Within r2SCAN + spin-orbit coupling, tetragonal Cr$_{4}$Ru in I4/m is found to have a magnetic anisotropy constant of -1.66 MJ/m³ and a magnetic anisotropy energy of -0.17 meV per magnetic atom.
tetragonal VPt$_{2}$Au in P4/mmm was studied in r2SCAN + spin-orbit coupling, where its magnetic anisotropy constant equals 2.72 MJ/m³ and its magnetic anisotropy energy equals 1.0 meV per magnetic atom.
Within r2SCAN + spin-orbit coupling, orthorhombic MgGaCrS$_{4}$ in Imma is found to have a magnetic anisotropy constant of 0.016 MJ/m³ and a magnetic anisotropy energy of 0.013 meV per magnetic atom.
Within r2SCAN + spin-orbit coupling, Fe6IrPt5 in Immm is found to have a magnetic anisotropy constant of 0.28 MJ/m³ and a magnetic anisotropy energy of 0.049 meV per magnetic atom.